Calculated properties

Q: What does DFT (r2SCAN) give for Ca$_{2}$BeGe$_{2}$O$_{7}$ (space group No. 113)?
A: The C$_{V}$ at 50 K is 32 J/(mol K), the C$_{V}$ at 100 K is 88 J/(mol K), the C$_{V}$ at 200 K is 166 J/(mol K), the C$_{V}$ at 298 K is 214 J/(mol K), the C$_{V}$ at 600 K is 270 J/(mol K) and the C$_{V}$ at 1000 K is 288 J/(mol K).

Task: estimate the r²SCAN, quasi-harmonic to first order, at constant pressure, with the electrons' part, if any result for Th$_{3}$Ga$_{2}$S$_{2}$ (space group No. 166).
Answer: heat capacity at constant pressure at 300 K (r2SCAN) 170.1 J/(mol K)

Task: estimate the r²SCAN+rVV10 result for amorphous In55Ga21Sn14W10 oxide (remark: a learned potential made the glass).
Answer: phonon contribution to the entropy at 300 K 2.55 k_B per atom and zero-point energy per atom 65.7 meV/atom

Task: estimate the PBEsol, harmonic, at constant volume result for PbPtTe (space group No. 198) (element: Te).
Answer: vibrational heat capacity at 298 K from PBEsol harmonic phonon calculations 72.9 J/(mol K)

Q: What does r²SCAN+rVV10 give for SnIrS$_{3}$ (space group No. 11)?
A: The convex hull distance ΔE$_{hull}$ is 120 meV/atom, the E$_{coh}$ is 4.49 eV/atom, the DOS at E$_{F}$ is 0.29 per eV per atom, the bare Sommerfeld coefficient is 3.45 mJ/(mol K²), the ρ is 6.71 g/cm^3 and the E$_{form}$ (SOC) is -0.430 eV/atom.

Task: estimate the DFT (r2SCAN) result for W4Mo3 (space group I4/mmm).
Answer: convex hull distance ΔE$_{hull}$ 6 meV/atom, E$_{coh}$ 6.97 eV/atom, DOS at E$_{F}$ 0.48 per eV per atom, bare Sommerfeld coefficient 7.98 mJ/(mol K²), ρ 15.35 g/cm^3 and E$_{form}$ (SOC) 0.008 eV/atom

Task: estimate the DFT (r2SCAN) result for AuS (space group C2/c).
Answer: convex hull distance ΔE$_{hull}$ 77 meV/atom, E$_{coh}$ 3.24 eV/atom, DOS at E$_{F}$ 0.27 per eV per atom, bare Sommerfeld coefficient 1.30 mJ/(mol K²), ρ 9.37 g/cm^3 and E$_{form}$ (SOC) -0.052 eV/atom

Q: What does DFT (r2SCAN) give for Sr$_{3}$Pt$_{2}$Sn$_{4}$ (space group No. 12)?
A: The convex hull distance ΔE$_{hull}$ is 25 meV/atom, the E$_{coh}$ is 4.13 eV/atom, the DOS at E$_{F}$ is 0.44 per eV per atom, the bare Sommerfeld coefficient is 9.36 mJ/(mol K²), the ρ is 7.48 g/cm^3 and the E$_{form}$ (SOC) is -0.808 eV/atom.

Q: What does DFT (r2SCAN) give for LuNiP (space group No. 194)?
A: The convex hull distance ΔE$_{hull}$ is 0.0 meV/atom, the E$_{coh}$ is 5.41 eV/atom, the DOS at E$_{F}$ is 0.38 per eV per atom, the bare Sommerfeld coefficient is 2.70 mJ/(mol K²) and the ρ is 9.23 g/cm^3.

Task: estimate the DFT (r2SCAN) result for Fe$_{39}$Co$_{31}$Cr$_{10}$B$_{20}$ glass (at.%) (remark: a learned potential made the glass).
Answer: phonon contribution to the entropy at 300 K 3.03 k_B per atom and zero-point energy per atom 48.3 meV/atom

Q: What does PBEsol+DMFT give for Ta2WNbC4 (space group Cmmm)?
A: The Sommerfeld coefficient is 6.944 mJ/(mol K²).

Q: What does PBEsol+DMFT give for NiAu$_{5}$Ga$_{2}$Bi$_{2}$ (space group No. 156)?
A: The Sommerfeld coefficient is 10.83 mJ/(mol K²).